DFT results

## MnO₅S [Pnma]
r2SCAN+U results
unit cell volume: 303.5 Å³
number of formula units Z: 4
volume per atom: 10.84 Å³

## GaZnPdRh [Cmm2]
HSEsol results
unit cell volume (8 atoms): 107.4 Å³